{"formula": "Lu3O4Br", "sg": "Cmcm", "xc": "r²SCAN", "hole effective mass along the a axis [m₀]": 2.2, "mh* (∥ c) [m₀]": 3.6, "mh* (∥ b) [m₀]": 5.0}
{"formula": "Ba2TiSe4", "sg": "P21/m", "xc": "r2SCAN+rVV10", "mh* (∥ b) [m₀]": 0.47, "hole effective mass at 15° from the a axis [m₀]": 2.2, "m* of holes at 15° from the normal to (001) [m₀]": 9.8}
{"formula": "NaNd(SeO4)2", "sg": "I-4m2", "xc": "r²SCAN", "mh (∥ ab) [m₀]": 3.8, "mh* (∥ c) [m₀]": 8.9}
{"formula": "HfF4", "sg": "I41/amd", "xc": "r²SCAN", "mh (∥ ab) [m₀]": 9.0, "mh* (∥ c) [m₀]": 1.3}
{"formula": "Ag2Co3F8", "sg": "C2/m", "xc": "r2SCAN+U", "hole effective mass perpendicular to the ab plane [m₀]": 3.5, "hole effective mass along the a axis [m₀]": 20}
{"formula": "Ba(VO)2(PO4)2", "sg": "P21/c", "xc": "r2SCAN+U", "hole effective mass along the a axis [m₀]": 21}
{"formula": "C15H15BrN4", "sg": "P21/m", "xc": "r2SCAN+rVV10", "mh* (∥ c) [m₀]": 4.6, "mh* (∥ b) [m₀]": 12, "mh* (⊥ bc plane) [m₀]": 14}
{"formula": "TlHg2AlCl4", "sg": "P1", "xc": "r2SCAN+rVV10", "hole effective mass at 8° from the a axis [m₀]": 0.25, "hole effective mass at 18° from the b axis [m₀]": 1.5, "m* of holes at 15° from the normal to (001) [m₀]": 3.8}
{"formula": "RbH2BrF8", "sg": "C2/m", "xc": "r²SCAN", "mh* (∥ b) [m₀]": 3.1}
{"formula": "C14H13Cl2NO4", "sg": "P-1", "xc": "r2SCAN+rVV10", "m* of holes at 4° from the normal to (001) [m₀]": 7.5, "hole effective mass at 4° from the b axis [m₀]": 40}
{"formula": "Rb3Dy2TmO6", "sg": "C2/m", "xc": "r²SCAN", "hole effective mass at 2° from the a axis [m₀]": 1.9, "mh* (∥ b) [m₀]": 2.0, "m* of holes at 2° from the normal to (001) [m₀]": 3.5}
{"formula": "CuRuF7", "sg": "Imma", "xc": "r²SCAN", "mh* (∥ b) [m₀]": 2.9, "hole effective mass along the a axis [m₀]": 7.1, "mh* (∥ c) [m₀]": 7.6}
{"formula": "CrO(OH)", "sg": "Pmn21", "xc": "r2SCAN+U", "mh* (∥ b) [m₀]": 3.3, "mh* (∥ c) [m₀]": 4.4, "hole effective mass along the a axis [m₀]": 5.6}
{"formula": "KCuMoCl6", "sg": "C2/c", "xc": "r2SCAN+U+rVV10", "hole effective mass at 3° from the a axis [m₀]": 9.7, "m* of holes at 3° from the normal to (001) [m₀]": 26}
{"formula": "NaCe2TaO6", "sg": "P21/c", "xc": "r2SCAN+U", "effective mass of holes at 7° to the c-axis [m₀]": 48}
{"formula": "La2V2N5", "sg": "P1", "xc": "r²SCAN", "m*h (21° off [10−1]) [m₀]": 6.1, "m*h (5° off [111]) [m₀]": 12, "m*h (25° off [1−11]) [m₀]": 17}
{"formula": "LaScIrO6", "sg": "P-31c", "xc": "r²SCAN", "mh (∥ ab) [m₀]": 3.7, "mh* (∥ c) [m₀]": 2.7}
{"formula": "BaNdCuO2(BO3)", "sg": "P4bm", "xc": "r²SCAN", "mh (∥ ab) [m₀]": 0.40}
{"formula": "Rb3NiO2", "sg": "P42/mnm", "xc": "r2SCAN+rVV10", "mh (∥ ab) [m₀]": 16, "mh* (∥ c) [m₀]": 21}
{"formula": "LiTlI4", "sg": "I-4", "xc": "r2SCAN+rVV10", "mh (∥ ab) [m₀]": 1.6, "mh* (∥ c) [m₀]": 1.4}
{"formula": "KLiMn(CO3)(PO4)", "sg": "P21", "xc": "r2SCAN+U", "mh* (∥ b) [m₀]": 4.8, "hole effective mass along the a axis [m₀]": 31}
{"formula": "K2Cd(SeCN)4·2H2O", "sg": "C2/c", "xc": "r2SCAN+rVV10", "mh* (∥ c) [m₀]": 2.5, "mh* (∥ b) [m₀]": 8.1}
{"formula": "Ca2HfMoO6", "sg": "P21/c", "xc": "r2SCAN+U", "hole effective mass along the a axis [m₀]": 1.8, "mh* (∥ b) [m₀]": 11}
{"formula": "C13H8Br3CuN2O", "sg": "Pc", "xc": "r2SCAN+rVV10", "hole effective mass along the a axis [m₀]": 2.3}
{"formula": "MnCr3(PO4)6", "sg": "P1", "xc": "r2SCAN+U", "m*h (23° off [01−1]) [m₀]": 4.9, "m* of holes at 12° from the normal to (001) [m₀]": 10, "hole effective mass at 5° from the a axis [m₀]": 19}
{"formula": "C10H10Br2N6O2Zn", "sg": "P21/m", "xc": "r2SCAN+rVV10", "m* of holes at 11° from the normal to (001) [m₀]": 1.8, "hole effective mass at 11° from the a axis [m₀]": 10}
{"formula": "CaYCuTe2S", "sg": "Cmcm", "xc": "r²SCAN", "hole effective mass along the a axis [m₀]": 0.46, "mh* (∥ b) [m₀]": 0.63, "mh* (∥ c) [m₀]": 0.89}
{"formula": "C15H18ClNO4S", "sg": "P21", "xc": "r2SCAN+rVV10", "mh* (∥ b) [m₀]": 4.5, "hole effective mass along the a axis [m₀]": 12}
{"formula": "Na2IrF6", "sg": "P42/mnm", "xc": "r²SCAN", "mh (∥ ab) [m₀]": 8.8}
{"formula": "Sr3Mn2O6", "sg": "I4/mmm", "xc": "r2SCAN+U", "mh (∥ ab) [m₀]": 6.7, "mh* (∥ c) [m₀]": 1.9}
{"formula": "La2NCl3", "sg": "Ibam", "xc": "r²SCAN", "mh* (∥ b) [m₀]": 1.7, "hole effective mass along the a axis [m₀]": 2.1, "mh* (∥ c) [m₀]": 4.2}
{"formula": "Rb2AuAs", "sg": "Cmcm", "xc": "r2SCAN+rVV10", "mh* (∥ b) [m₀]": 1.6, "hole effective mass along the a axis [m₀]": 2.0, "mh* (∥ c) [m₀]": 3.3}